First-principles data

Formula  Space group  Theory  Remark  E_form [eV/atom]
Co3Cu2Ge  Cmmm, orthorhombic  DFT-LDA  doubtful: it includes the strain energy of another functional's geometry  0.0